Calculated properties

When L12 ScIr3 [#221] is calculated with r2SCAN meta-GGA, the highest phonon energy is 32 meV.
When monoclinic Pd8AlSb2 [#12] is calculated with r2SCAN meta-GGA, the field gradient Vzz (Al) is -1.63 ×10²¹ V/m², the field gradient's asymmetry (Al) is 0.91, the quadrupole coupling size (Al) is 5.79 MHz, the highest NQR line (Al) is 1.55 MHz, the field gradient Vzz (Sb) is 6.07 ×10²¹ V/m² and the field gradient's asymmetry (Sb) is 0.17.
We ran r²SCAN+rVV10 on amorphous Si70N30 (at.%, 2.268 g/cm3) (remark: a learned potential made the glass) and found that its harmonic heat capacity (100 K) is 0.248 J/(g K), its harmonic heat capacity (150 K) is 0.416 J/(g K), its harmonic heat capacity (200 K) is 0.549 J/(g K), its harmonic heat capacity (250 K) is 0.651 J/(g K), its harmonic heat capacity (300 K) is 0.729 J/(g K) and its harmonic heat capacity (400 K) is 0.833 J/(g K).
We ran r2SCAN meta-GGA on orthorhombic CaLaAl2 [#38] and found that its colour CIELAB (L*) is 78, its colour CIELAB (a*) is -5, its colour CIELAB (b*) is -1 and its colour CIELAB (C*) is 5.
When monoclinic AuAsSe [#14] is calculated with r²SCAN+rVV10, the field gradient Vzz (As) is 14.9 ×10²¹ V/m², the field gradient's asymmetry (As) is 0.10, the quadrupole coupling size (As) is 112 MHz, the highest NQR line (As) is 56.0 MHz, the field gradient Vzz (Se) is 22.1 ×10²¹ V/m² and the field gradient's asymmetry (Se) is 0.53.
When orthorhombic RbLiLa2Te4 [#63] is calculated with r²SCAN+rVV10, the mean Bader charge (Rb) is 0.80 e, the mean Bader charge (Li) is 0.87 e, the mean Bader charge (La) is 1.75 e and the mean Bader charge (Te) is -1.29 e.
When a substitutional N impurity at the O site in majindeite (Mg2Mo3O8) (site 2b at 1/3 2/3 0.82, in the growth that favours it most) is calculated with r²SCAN with HSE06 band edges, the formation energy with Fermi level at valence band top (charge +1) is 0.67 eV, the formation energy with Fermi level at valence band top (charge 0) is 1.44 eV and the formation energy with Fermi level at valence band top (charge -1) is 2.48 eV.
We ran r2SCAN meta-GGA on monoclinic Sc2Nb3Si4 [#14] and found that its absorption of a small sphere in water (400 to 700 nm) is 13 μm²/μm³ and its absorption of a small sphere in water (700 to 1350 nm) is 4.8 μm²/μm³.